Calculated properties

Ag₄Ni₃Ir (space group No. 160) by GGA-PBEsol → unit-cell volume (hexagonal axes, Z = 3) 336.4 Å³
MoHfN₂ (space group No. 187) by GGA-PBEsol → unit-cell volume 42.28 Å³, number of formula units Z 1, volume per atom 10.57 Å³
AlGa₃As₄ (space group No. 38) by SOGGA11 → unit-cell volume 365.0 Å³, number of formula units Z 2
alpha-Bi₂O₃ (space group No. 14) by SevenNet-l3i5 (machine-learned potential) → unit-cell volume (Z = 4) 342.5 Å³
ZrPb₂O₅ (space group No. 139) by r²SCAN+rVV10 → unit-cell volume (Z = 4) 475.2 Å³
AuRbO₂ (space group No. 63) by SevenNet-l3i5+D3(BJ) (machine-learned potential) (remark: doubtful: it relaxed to a cell whose proportions differ from the given one's by over 8%) → unit-cell volume (Z = 4) 340.0 Å³
Au₂ScSb (space group No. 123) by r²SCAN → unit-cell volume 79.48 Å³, number of atoms in the cell 4
NiFeGe (space group No. 194) by GGA-PBEsol (remark: not the ground state) → unit-cell volume (6 atoms) 70.26 Å³
Ba₃SiO₅ (space group No. 140) by GGA-PBEsol → unit-cell volume 593.5 Å³, number of formula units Z 4
CdK₂O₂ (space group No. 60) by r²SCAN → unit-cell volume (Z = 4) 381.4 Å³, volume per atom 19.07 Å³
CrCoO₄H₂ (space group No. 164) by r²SCAN+rVV10 → unit-cell volume 63.36 Å³, number of atoms in the cell 8
Al₃PAs₂ (space group No. 156) by GGA-PBEsol → unit-cell volume 264.9 Å³, number of atoms in the cell 12